Simulation summary

We ran r2SCAN+rVV10 on RbLiThCl6 (P-31c, trigonal) and found that its distance to the next valence band is 0.00 eV.
When YHf5N6 (C2/m, monoclinic) is calculated with r2SCAN, the resistivity times mean free path along worst axis is 9.84 ×10⁻¹⁶ Ω m².
We ran r2SCAN on CaMg2Au2Ga2 (R-3m, rhombohedral) and found that its states at the Fermi level is 0.36 per eV per atom.
We ran r2SCAN on cubic perovskite RbHgF3 and found that its strongest infrared line is 387 cm-1, its strongest infrared line's intensity is 665 km/mol, its total infrared intensity is 1062 km/mol and its highest polar longitudinal frequency is 447 cm-1.
When Ag2Au2Zn5 (C2/m, monoclinic) is calculated with r2SCAN, the mean interband ε2 from 800 to 2500 nm is 49.
We ran r2SCAN on Ag2P2O7 (C2/m) and found that its energy above hull is 9 meV/atom, its cohesive energy is 4.51 eV/atom and its density is 4.65 g/cm³.
We ran r2SCAN on Zr3Ni2RhAl3 (P-62m) and found that its mean interband ε2 from 800 to 2500 nm is 28.
When Tl2NiAsF6 (P-1, triclinic) is calculated with r2SCAN+U, the net moment is 0.00 μB per atom.
We ran PBEsol on a neutral Hf vacancy (V(Hf)) (site 3 of 3) in Hf3Ti2C2N3 (Imm2, orthorhombic) (50-atom cell) and found that its density of states within about 0.4 eV of the Fermi level is 0.240 states/eV per atom.
When Mn2FeTaO6 (R3, rhombohedral) (temperature: 300) is calculated with Boltzmann equation in r2SCAN (remark: without scattering by spins), the mean lattice thermal conductivity at 300 K by the Boltzmann equation in r2SCAN is 5.32 W/(m K), the lattice thermal conductivity in its worst direction at 300 K by the Boltzmann equation in r2SCAN is 4.78 W/(m K) and the ratio of the best direction's lattice thermal conductivity to the worst's at 300 K by the Boltzmann equation in r2SCAN is 1.17.
When Ti5Cu8Ga3 (P4/mmm, tetragonal) is calculated with r2SCAN (remark: the magnetic order is undecided), the net moment is 0.00 μB per atom.
We ran AM05 on BaPtBiO6 (P312, trigonal) (-0.5% uniaxial strain along [11-20]) and found that its density of states within about 0.2 eV of the Fermi level is 0.870 states/eV per atom.
When Ta substituting for Hf in AlB2-type HfB2 (P6/mmm) (1 in 8) is calculated with r2SCAN, the substitution energy is 1.05 eV.
When Li6Eu5Sn9 (Cmcm, orthorhombic) is calculated with r2SCAN, the states at the Fermi level per eV per atom of its element (Eu 5d) is 0.31, the states at the Fermi level per eV per atom of its element (Eu 4f) is 0.64, the states at the Fermi level per eV per atom of its element (Sn 5s) is 0.011 and the states at the Fermi level per eV per atom of its element (Sn 5p) is 0.19.
When an O vacancy (V(O)) in CsTa3O6(SeO3)2 (P-3m1, trigonal) (site 6i at 0.49 0.51 0.82) is calculated with r2SCAN with HSE06 band edges (remark: further charges may be stable), the zero phonon line (hole capture at charge 0) is 2.49 eV, the relaxation energy (hole capture at charge 0) is 1.21 eV, the mean phonon energy (hole capture at charge 0) is 65 meV, the lower bound on the Huang Rhys factor (hole capture at charge 0) is 18.6, the classical barrier to nonradiative capture (hole capture at charge 0) is 0.34 eV and the emission peak if radiative (hole capture at charge 0) is 1.28 eV.
We ran r2SCAN on the (100) facet of orthorhombic WP (P-terminated, with W beneath) and found that its surface energy is 2.22 J/m².